Calculated properties

- HfNb<sub>2</sub>Ge (Cmcm): r2SCAN unit cell volume (16 atoms) 291.8 Å³
- Pb2CrTaO6 (R-3): r2SCAN unit cell volume (hexagonal axes) 375.3 Å³, number of formula units Z 3
- BaRuRhP<sub>2</sub> (I-4m2): rVV10 unit cell volume 204.6 Å³, number of atoms in the cell 10
- HfOBr<sub>2</sub> (Immm): r2SCAN unit-cell volume 206.2 Å³, number of formula units Z 2
- Ag7In3 (C2/m): SevenNet-0 (machine-learned potential) volume of the conventional unit cell (20 atoms) 387.6 Å³, volume per atom 19.38 Å³
- LaPdZnPb2 (I-4m2): OFR2 unit-cell volume 241.2 Å³, number of formula units Z 2
- rock-salt titanium nitride (Fm-3m): RPBE conventional cell volume 78.20 Å³, number of formula units Z 4, volume per atom 9.776 Å³
- ordered Al<sub>0.25</sub>In<sub>0.75</sub>P<sub>0.5</sub>Sb<sub>0.5</sub> (Cm): PBE volume of the conventional unit cell (16 atoms) 472.7 Å³
- BaAl<sub>2</sub>C<sub>2</sub> (P-3m1): r2SCAN unit cell volume 76.28 Å³, number of atoms in the cell 5
- KZrTi2O6 (P21): r2SCAN+U cell volume V 229.4 Å³, number of formula units Z 2, volume per atom 11.47 Å³
- BiSbSTe<sub>2</sub> (R3m): PBE+D3(BJ) unit cell volume (hexagonal axes, Z = 6) 886.2 Å³
- Sc<sub>5</sub>NiSi<sub>4</sub> (Cmcm): r2SCAN unit-cell volume (40 atoms) 719.6 Å³
- LuMoGe (Cmcm): r2SCAN unit cell volume (12 atoms) 220.9 Å³, volume per atom 18.41 Å³
- Tl<sub>2</sub>MnPdF<sub>6</sub> (P4/mmm): r2SCAN+U cell volume V (Z = 1) 155.5 Å³
- potassium tetrachloroplatinate(II) (P4/mmm): PET-OMAD-S (machine-learned potential) volume of the unit cell (7 atoms) 199.5 Å³
- otavite (cadmium carbonate): RPBE volume of the unit cell (hexagonal axes, Z = 6) 375.3 Å³
- Al<sub>5</sub>Ge<sub>3</sub> (Cmcm): r2SCAN conventional cell volume 604.8 Å³, number of atoms in the cell 32, volume per atom 18.90 Å³
- BaMnSi (P4/nmm): r2SCAN+rVV10 conventional cell volume 152.9 Å³, number of formula units Z 2, volume per atom 25.49 Å³
- cupric oxide (P6<sub>3</sub>mc): rev-vdW-DF2 conventional cell volume 45.32 Å³, number of formula units Z 2
- RePt<sub>2</sub> (Cmcm): PBEsol unit cell volume (12 atoms) 176.7 Å³
- Cs<sub>3</sub>Hg<sub>2</sub>SnBr<sub>9</sub> (P-3m1): r2SCAN+rVV10 cell volume 528.3 Å³, number of formula units Z 1
- NaMoS3 (Pm-3m): rSCAN unit-cell volume (Z = 1) 105.0 Å³
- cubic perovskite CsHgF<sub>3</sub> (Pm-3m): r2SCAN unit-cell volume 97.68 Å³, number of atoms in the cell 5
- Ga2NP (Cm): r2SCAN+rVV10 cell volume V 245.3 Å³, number of atoms in the cell 16, volume per atom 15.33 Å³